formula	space group	method	remark	result
CsRbK<sub>4</sub>Br<sub>6</sub>	#12	HSE06 hybrid DFT	-	unit cell volume (24 atoms) 958.2 Å³
ThGeSi	#63	GGA-PBE	-	unit cell volume 275.0 Å³; number of atoms in the cell 12
CsAu<sub>3</sub>S<sub>2</sub>	#164	GGA-PBE	doubtful	unit cell volume 200.9 Å³; number of atoms in the cell 6
Cu<sub>3</sub>MoO<sub>4</sub>	#2	r2SCAN+U	-	unit cell volume (8 atoms) 99.36 Å³
Sm3Y2Pd2Sb	I-42m	r2SCAN meta-GGA	-	unit cell volume 847.4 Å³; number of atoms in the cell 32
HfC<sub>12</sub>	#225	PET-OMAD-S (machine-learned potential)	-	unit cell volume 350.1 Å³; number of formula units Z 4
Ba2YS3	C2/m	r2SCAN meta-GGA	-	unit cell volume (24 atoms) 674.1 Å³
Pd5TlSb	P4/mmm	GGA-PBEsol	-	unit cell volume (Z = 1) 120.5 Å³
Pt<sub>3</sub>Pd<sub>7</sub>	#38	r2SCAN meta-GGA	-	unit cell volume 301.1 Å³; number of atoms in the cell 20; volume per atom 15.05 Å³
Ge<sub>2</sub>SeTe	#26	rev-vdW-DF2	-	unit cell volume 207.0 Å³; number of formula units Z 2
Mn<sub>16</sub>MoSi<sub>15</sub>O<sub>48</sub>	#1	r2SCAN+U	-	unit cell volume (80 atoms) 925.6 Å³
Nb<sub>3</sub>O<sub>8</sub>	#65	PET-OMat-S (machine-learned potential)	-	unit cell volume (Z = 2) 280.4 Å³